hexagonal BaPd6In4 [P-6m2, No. 187]
functional: r²SCAN
E_above_hull: 76 meV/atom
atomization energy per atom: 3.87 eV/atom
density of states at the Fermi level: 0.41 per eV per atom
γ_band: 10.6 mJ/(mol K²)
density: 9.28 g/cm^3

ErCu2In [Fm-3m]
functional: r²SCAN
E_above_hull: 32 meV/atom
density of states at the Fermi level: 0.32 per eV per atom
γ_band: 3.08 mJ/(mol K²)
density: 9.75 g/cm^3

WMnPd14 [P4/mmm]
functional: r²SCAN
E_above_hull: 24 meV/atom
atomization energy per atom: 4.42 eV/atom
density of states at the Fermi level: 0.85 per eV per atom
γ_band: 32.2 mJ/(mol K²)
density: 12.05 g/cm^3
formation enthalpy with spin-orbit coupling: -0.133 eV/atom

LiCo2Ge [Fm-3m]
functional: r²SCAN
E_above_hull: 95 meV/atom
atomization energy per atom: 3.80 eV/atom
density of states at the Fermi level: 0.33 per eV per atom
γ_band: 3.16 mJ/(mol K²)
density: 7.61 g/cm^3

monoclinic Pd2Ag3Au6 [C2/m, No. 12]
functional: r²SCAN
E_above_hull: 9 meV/atom
atomization energy per atom: 3.49 eV/atom
density of states at the Fermi level: 0.31 per eV per atom
γ_band: 7.9 mJ/(mol K²)
density: 15.33 g/cm^3
formation enthalpy with spin-orbit coupling: -0.098 eV/atom

TiV2 [I4/mmm]
functional: r²SCAN
E_above_hull: 0.0 meV/atom
atomization energy per atom: 4.69 eV/atom
density of states at the Fermi level: 1.02 per eV per atom
γ_band: 7.17 mJ/(mol K²)
density: 5.38 g/cm^3

Hf2ZrAg [P4/mmm]
functional: r²SCAN
E_above_hull: 70 meV/atom
atomization energy per atom: 5.34 eV/atom
density of states at the Fermi level: 0.72 per eV per atom
γ_band: 6.80 mJ/(mol K²)
density: 10.95 g/cm^3
formation enthalpy with spin-orbit coupling: -0.017 eV/atom

orthorhombic Y3Zn2Ga9 [Immm, No. 71]
functional: r²SCAN
E_above_hull: 26 meV/atom
atomization energy per atom: 3.42 eV/atom
density of states at the Fermi level: 0.23 per eV per atom
γ_band: 7.6 mJ/(mol K²)
density: 6.61 g/cm^3

Y6Rh2Te3S [C2/m]
functional: r²SCAN+rVV10
E_above_hull: 49 meV/atom
atomization energy per atom: 5.46 eV/atom
density of states at the Fermi level: 0.52 per eV per atom
γ_band: 14.9 mJ/(mol K²)
density: 6.14 g/cm^3
formation enthalpy with spin-orbit coupling: -1.430 eV/atom

rhombohedral Zr2Al4C5 [R-3m, No. 166]
functional: r²SCAN
E_above_hull: 29 meV/atom
atomization energy per atom: 6.31 eV/atom
density of states at the Fermi level: 0.17 per eV per atom
γ_band: 4.5 mJ/(mol K²)
density: 4.40 g/cm^3

TiNiSi-type LaPdSn
functional: r²SCAN
E_above_hull: 14 meV/atom
atomization energy per atom: 4.74 eV/atom
density of states at the Fermi level: 0.80 per eV per atom
γ_band: 5.64 mJ/(mol K²)
density: 8.20 g/cm^3
formation enthalpy with spin-orbit coupling: -0.972 eV/atom

tetragonal Pt2NiGe [I4/mcm, No. 140]
functional: r²SCAN
E_above_hull: 54 meV/atom
atomization energy per atom: 5.25 eV/atom
density of states at the Fermi level: 0.20 per eV per atom
γ_band: 1.92 mJ/(mol K²)
density: 15.51 g/cm^3
formation enthalpy with spin-orbit coupling: -0.256 eV/atom

CaHf2P3 [P-3m1]
functional: r²SCAN
E_above_hull: 0.0 meV/atom
atomization energy per atom: 5.61 eV/atom
density of states at the Fermi level: 0.23 per eV per atom
γ_band: 3.30 mJ/(mol K²)
density: 6.86 g/cm^3
formation enthalpy with spin-orbit coupling: -1.447 eV/atom

tetragonal Y2RuGaC [P4/mmm, No. 123]
functional: r²SCAN
E_above_hull: 59 meV/atom
atomization energy per atom: 5.53 eV/atom
density of states at the Fermi level: 0.54 per eV per atom
γ_band: 6.35 mJ/(mol K²)
density: 6.32 g/cm^3

cubic ZrAgAuZn [F-43m, No. 216]
functional: r²SCAN
E_above_hull: 82 meV/atom
atomization energy per atom: 3.68 eV/atom
density of states at the Fermi level: 0.34 per eV per atom
γ_band: 3.20 mJ/(mol K²)
density: 10.86 g/cm^3
formation enthalpy with spin-orbit coupling: -0.338 eV/atom

tetragonal Cu5Zn2Al [I4/mmm, No. 139]
functional: r²SCAN
E_above_hull: 9 meV/atom
atomization energy per atom: 3.40 eV/atom
density of states at the Fermi level: 0.27 per eV per atom
γ_band: 5.12 mJ/(mol K²)
density: 8.06 g/cm^3

rhombohedral Co2RhIr3 [R-3m, No. 166]
functional: r²SCAN
E_above_hull: 60 meV/atom
atomization energy per atom: 6.00 eV/atom
density of states at the Fermi level: 1.09 per eV per atom
γ_band: 15.36 mJ/(mol K²)
density: 16.67 g/cm^3
formation enthalpy with spin-orbit coupling: 0.036 eV/atom

tetragonal Ta4NiGa [I422, No. 97]
functional: r²SCAN
E_above_hull: 35 meV/atom
atomization energy per atom: 6.80 eV/atom
density of states at the Fermi level: 0.91 per eV per atom
γ_band: 12.84 mJ/(mol K²)
density: 14.62 g/cm^3
formation enthalpy with spin-orbit coupling: -0.260 eV/atom

MgAg2Ge [P4/mmm]
functional: r²SCAN
E_above_hull: 100 meV/atom
atomization energy per atom: 2.86 eV/atom
density of states at the Fermi level: 0.29 per eV per atom
γ_band: 2.68 mJ/(mol K²)
density: 7.40 g/cm^3

rhombohedral LaSc2 [R-3m, No. 166]
functional: r²SCAN
E_above_hull: 80 meV/atom
atomization energy per atom: 3.92 eV/atom
density of states at the Fermi level: 1.30 per eV per atom
γ_band: 9.18 mJ/(mol K²)
density: 4.50 g/cm^3

LiCuPtO4 [Imma]
functional: r²SCAN+U
E_above_hull: 11 meV/atom
density of states at the Fermi level: 0.38 per eV per atom
γ_band: 6.30 mJ/(mol K²)
density: 7.12 g/cm^3
formation enthalpy with spin-orbit coupling: -1.077 eV/atom

rhombohedral Ti2InC [R-3m, No. 166]
functional: r²SCAN
E_above_hull: 29 meV/atom
atomization energy per atom: 5.61 eV/atom
density of states at the Fermi level: 0.32 per eV per atom
γ_band: 3.04 mJ/(mol K²)
density: 6.15 g/cm^3
measured: Ti2InC (P63/mmc): density 6.19 g/cm³ (X-ray diffraction)

tetragonal CaLaIn6 [P4/mmm, No. 123]
functional: r²SCAN
E_above_hull: 30 meV/atom
atomization energy per atom: 3.05 eV/atom
density of states at the Fermi level: 0.54 per eV per atom
γ_band: 10.24 mJ/(mol K²)
density: 6.83 g/cm^3

tetragonal TiMo5Ge2 [P-4m2, No. 115]
functional: r²SCAN
E_above_hull: 0.0 meV/atom
atomization energy per atom: 5.37 eV/atom
density of states at the Fermi level: 0.45 per eV per atom
γ_band: 8.40 mJ/(mol K²)
density: 9.30 g/cm^3